Calculated properties

Sn4SSe3 [P4/mmm]
functional: PET-MAD-S 1.6 (machine-learned potential)
unit cell volume: 214.1 Å³
number of formula units Z: 1

InZn2PN4 [Pmn2_1]
functional: r2SCAN+rVV10
unit cell volume: 182.9 Å³
number of atoms in the cell: 16

indium gallium iridium oxide In12Ga4Ir2O15 [Pnn2]
functional: r²SCAN
unit cell volume: 1005 Å³
number of formula units Z: 2

BeZn3Te4 [P-43m]
functional: r²SCAN
unit cell volume (8 atoms): 216.1 Å³

Sn2Ge3C [Cm]
functional: HSE12s
unit cell volume (Z = 2): 262.3 Å³

SnMg2SiN4 [I-4]
functional: PET-OMAD-S+D3(BJ) (machine-learned potential)
unit cell volume (16 atoms): 191.8 Å³
volume per atom: 11.99 Å³

ruthenium iridium silicide RuIr3Si8 [Cmmm]
functional: PET-OMat-S (machine-learned potential)
unit cell volume: 374.5 Å³
number of atoms in the cell: 24

Ni6GeSi [P4/mmm]
functional: PET-OMAD-S (machine-learned potential)
unit cell volume: 85.09 Å³
number of formula units Z: 1

Bi2Au3La3AsH3 [R3]
functional: SCAN
unit cell volume (hexagonal axes): 738.9 Å³
number of atoms in the cell: 36
volume per atom: 20.52 Å³

sodium lithium selenide NaLiSe [R-3m]
functional: PBEsol+D3
unit cell volume (hexagonal axes): 354.8 Å³
number of formula units Z: 6

TaHf2Se4Te2 [C2/m]
functional: rVV10
unit cell volume: 484.9 Å³
number of formula units Z: 2

TiWMoO8 [P21]
functional: r2SCAN+rVV10
unit cell volume: 253.9 Å³
number of atoms in the cell: 22

rock-salt TiC
functional: CHGNet 0.3.0 (machine-learned potential)
unit cell volume: 81.38 Å³
number of formula units Z: 4

HfZrO4 [I41/a]
functional: MACE-MPA-0 (machine-learned potential)
unit cell volume: 277.0 Å³
number of atoms in the cell: 24
volume per atom: 11.54 Å³

dysprosium indium selenide DyInSe2 [R-3m]
functional: r²SCAN
unit cell volume (hexagonal axes, Z = 3): 339.0 Å³

platinum gold sulfide PtAuS2 [P2/m]
functional: LDA
unit cell volume: 148.9 Å³
number of atoms in the cell: 8